Computed values

At the PET-MAD-S 1.6 (machine-learned potential) level, ordered CdS<sub>0.25</sub>Se<sub>0.25</sub>Te<sub>0.5</sub> (space group P3m1) shows a formation energy per atom of -0.65 eV/atom.

At the r2SCAN+rVV10 level, Rh<sub>2</sub>Mg<sub>3</sub>Sb<sub>4</sub> (space group P1) shows a formation energy per atom of -0.42 eV/atom.